Computed values

Q: What does PET-MAD-S 1.6 (machine-learned potential) give for cubic PbCl3 (Fm-3m)?
A: The cell volume V (32 atoms) is 1242 Å³.

Task: estimate the HSEsol result for monoclinic Na2Ti6O13 (C2/m).
Answer: cell volume V (Z = 2) 498.5 Å³

Q: What does DFT-r2SCAN give for rhombohedral Zn3Al2Te6 (R3)?
A: The cell volume V (hexagonal axes, Z = 3) is 1003 Å³.

Q: What does SevenNet-0 (machine-learned potential) give for tetragonal Ca2Hf2Ni11Pd (I4/mmm)?
A: The cell volume V (32 atoms) is 441.2 Å³.

Task: estimate the DFT-PBE result for hexagonal LaBr3.
Answer: cell volume V (Z = 2) 258.5 Å³

Task: estimate the DFT-r2SCAN result for Zr8SeS3 (Imm2).
Answer: cell volume V 499.5 Å³ and number of atoms in the cell 24

Q: What does DFT (LDA) give for monoclinic CdHg2Zn5S8 (Pm)?
A: The cell volume V is 331.3 Å³ and the number of formula units Z is 1.

Q: What does AM05 give for orthorhombic NbWCN (Amm2)?
A: The cell volume V (16 atoms) is 168.2 Å³ and the volume per atom is 10.51 Å³.

Task: estimate the PET-OMat-S (machine-learned potential) result for cubic VCo (Pm-3m).
Answer: cell volume V 24.35 Å³ and number of formula units Z 1

Task: estimate the DFT-PBEsol result for MnFe2 (C2/m) (remark: doubtful).
Answer: cell volume V 62.10 Å³ and number of atoms in the cell 6

Q: What does DFT-r2SCAN give for Sn2HfO4 (P42/mbc)?
A: The cell volume V (28 atoms) is 481.9 Å³.

Q: What does GFN1-xTB (tight binding) give for rhombohedral Ti3NiS6 (R-3) (remark: doubtful: it relaxed to a cell whose proportions differ from the given one's by over 8%)?
A: The cell volume V (hexagonal axes) is 513.7 Å³ and the number of atoms in the cell is 30.

Task: estimate the PBE+U result for monoclinic K6TiVO7 (Pc).
Answer: cell volume V (30 atoms) 592.2 Å³

Q: What does DFT-r2SCAN give for SiAsS (P-1)?
A: The cell volume V (6 atoms) is 148.4 Å³.

Q: What does r²SCAN+rVV10 give for InSb-IV (Cmcm)?
A: The cell volume V is 670.3 Å³ and the number of formula units Z is 12.

Q: What does PET-MAD-S 1.6 (machine-learned potential) give for rutile MgF2?
A: The cell volume V is 64.79 Å³ and the number of formula units Z is 2.